Calculated properties

r²SCAN predicts that YAu3O3 (space group I4132, No. 214) has a magnetic moment per formula unit of 0.00 μB.
r²SCAN+rVV10 predicts that BaSe (space group Immm) has a net magnetic moment per f.u. of 0.00 μB.